DFT results

KBe2MoF8 in R-3
functional: r2SCAN+U shifted to the HSE06 gap
refractive index n (λ → ∞): 1.46
high-frequency dielectric constant: 2.14
n(589 nm): 1.47
long-wavelength Δn: 0.006
birefringence at 589 nm: 0.006
V-number: 77

Hf3GeO8 in I-42m
functional: r2SCAN meta-GGA
one-dimensional root-mean-square displacement of oxygen at 0 K: 5.3 pm
one-dimensional root-mean-square displacement of oxygen at 300 K: 7.8 pm
one-dimensional root-mean-square displacement of germanium at 0 K: 3.3 pm
one-dimensional root-mean-square displacement of germanium at 300 K: 6.0 pm
one-dimensional root-mean-square displacement of hafnium at 0 K: 2.8 pm
one-dimensional root-mean-square displacement of hafnium at 300 K: 6.2 pm

Ti2Au6Zn in C2/m
functional: r2SCAN meta-GGA
average interband ε₂ between 800 and 2500 nm: 32

BaLa2ZnS5 in I4/mcm, vacant La site
functional: HSE06 hybrid DFT
remark: further charges may be stable
(-/+) thermodynamic transition level above the valence band edge: 0.86 eV
(-/+) thermodynamic transition level below the conduction band edge: 1.47 eV
(3-/-) thermodynamic transition level above the valence band edge: 0.91 eV
(3-/-) thermodynamic transition level below the conduction band edge: 1.42 eV

WTlCl6 in F-43m
functional: vdW-DF3-opt1
formation energy per atom: -1.09 eV/atom

barium zinc fluoride in Cmc21, Y atom occupying a Ba lattice site, in the growth that favours it most
functional: r2SCAN with HSE06 band edges
ΔE_f(q = +1) with the Fermi energy at the VBM: -3.52 eV
ΔE_f(q = -1) with the Fermi energy at the VBM: 7.65 eV

BaCoP2O7(0 1 0) in P-1, terminated by CoO2 over O, from the bulk band edges
functional: r2SCAN+U
surface IP: 6.59 eV

Mg15TiV4O20 in P-1
functional: r2SCAN+U
remark: the magnetic order is undecided
largest local moment: 2.17 Bohr magnetons
J_s: 0.00 T
min(E_non-FM) − E_FM: -198 meV per magnetic atom

Cd3SnZnSe5 in R3m
functional: r2SCAN meta-GGA
average volume per atom: 22.9 Å³/atom

TiNbCo4Ag2 in P-4m2
functional: MACE-MPA-0 (machine-learned potential)
average volume per atom: 13.7 Å³/atom

Ge2STeSe2 in Cm, on the lattice of Si2STeSe2
functional: HSE06+D3(BJ)
calculated smallest direct gap: 1.371 eV

potassium chlorate(V) in Pnma
functional: r2SCAN meta-GGA
hull distance: 105 meV/atom
E_coh per atom: 2.94 eV/atom
mass density: 2.39 g/cm3
lab value: KClO3 (P21/m): density 2.34 g/cm³ (290 K)

Li2PrIrH8 in P-3m1
functional: r2SCAN meta-GGA
n-type DOS effective mass: 1.3 mₑ
conduction band effective density of states N_c at 300 K: 3.9e+19 per cm³
CB1–CB2 separation: 1.29 eV
hole effective mass: 0.35 mₑ
valence-band density-of-states effective mass: 0.68 mₑ
valence-band effective DOS at 300 K: 1.4e+19 per cm³

MgAgIn2 in P4/mmm, spin-orbit: if heavy
functional: isotropic Eliashberg theory in r2SCAN
r2SCAN-based isotropic Migdal–Eliashberg critical temperature corrected for spin-orbit interaction where applicable: 0.9 K

La3Bi2Se in P-3m1
functional: GGA-PBEsol
net magnetic moment μ: 0.00 μ_B/atom

silver gallate in Pna21
functional: r2SCAN meta-GGA
electron effective mass along the b axis: 0.21 mₑ
electron m* (∥ c): 0.27 mₑ
m_e* along a: 0.30 mₑ

NiZr2Te4 in P-3m1
functional: r2SCAN+rVV10
formation energy per atom: -0.78 eV/atom

BaSrSn(1 0 1) in Pnma, terminated by BaSn over Ba
functional: r2SCAN meta-GGA
E_surf: 0.57 J/m^2

CdZn4Te4Se in Imm2, Te 3d core level, reference: NiTe2, in space group 164
functional: r2SCAN meta-GGA
VBM-referenced binding energy (BE): 572.27 eV
BE shift: -0.35 eV
core-level shift in the initial-state approximation: -1.37 eV
core-level shift due to final-state effects: 1.02 eV

LaMg2Ga6 in Immm
functional: r2SCAN meta-GGA
450 nm reflectance: 60 %
550 nm reflectance: 63 %
633 nm reflectance: 62 %
650 nm reflectance: 62 %

tungstyl chloride in Cc, nanosheet, 1 layer
functional: r2SCAN+rVV10
cleavage energy: 0.18 J/m^2

Bi3CrSe6 in P21/m
functional: r2SCAN+rVV10 shifted to the HSE06 gap
refractive index n (λ → ∞): 3.70
high-frequency dielectric constant: 13.7
n(589 nm): 4.47
long-wavelength Δn: 0.269
birefringence at 589 nm: 0.377
direct-transition absorption onset at α = 1 × 10⁴ cm⁻¹: 1.30 eV

CdHgSe2 in P-4m2, 2 + 2 superlattice
functional: Stillinger-Weber (force field)
average volume per atom: 27.9 Å³/atom

Sr2Al2Ge2P in C2/m
functional: r2SCAN meta-GGA
density of states at the Fermi level: 0.36 per eV per atom

Pnma NiSi(001) on Aea2 Si2CN4(100)
functional: r2SCAN+rVV10
minimum atom–atom distance between film and substrate: 1.74 angstrom
interface dipole (ID): -0.46 eV

monoclinic zinc molybdenum oxide, Br atom occupying an O lattice site (2-fold site), 1 in 16
functional: GGA-PBEsol
substitution energy: 2.82 eV

Y2Co5GaB2 in P4/mbm
functional: r2SCAN meta-GGA
Bader partial charge averaged over Y sites: 1.52 e
Bader partial charge averaged over Co sites: -0.34 e
Bader partial charge averaged over Ga sites: -0.07 e
Bader partial charge averaged over B sites: -0.63 e

CuMg2InS4 in I-42m
functional: r2SCAN meta-GGA
one-dimensional root-mean-square displacement of magnesium at 0 K: 5.9 pm
one-dimensional root-mean-square displacement of magnesium at 300 K: 11.0 pm
one-dimensional root-mean-square displacement of sulfur at 0 K: 5.3 pm
one-dimensional root-mean-square displacement of sulfur at 300 K: 10.2 pm
one-dimensional root-mean-square displacement of copper at 0 K: 5.7 pm
one-dimensional root-mean-square displacement of copper at 300 K: 13.9 pm

lutetium orthoniobate in Cmcm
functional: r2SCAN meta-GGA
low-frequency dielectric constant: 9.9
lab value: LuNbO4 (C2/c): static permittivity 17.4 (ceramic, microwave frequency (GHz))

PbTiO3/AgNbO3 on AgNbO3(001)
functional: a dielectric-dependent hybrid + SOC
valence band lineup (PbTiO3 measured from AgNbO3): 0.256 eV
calculated energy gap of PbTiO3: 2.460 eV
calculated energy gap of AgNbO3: 2.263 eV

Rh3Te2 in Cmcm
functional: r2SCAN meta-GGA
imaginary dielectric function ε_2(633 nm): 20

Bi2Te2S(0001) on a Ca2ZnN2(001) substrate
functional: r2SCAN+rVV10
work of separation W_sep: 0.52 J/m^2
minimum atom–atom distance between film and substrate: 3.20 angstrom